Calculated properties

Cu2 S3 Si1 [Cmc2_1], (110) surface, CuSiS2 termination above Cu2S2, from the bulk band edges | HSE06 | surface ionization potential 5.95 eV
Gd5Sn3 [P63/mcm] | r2SCAN | magnetic moment 4.76 μB/atom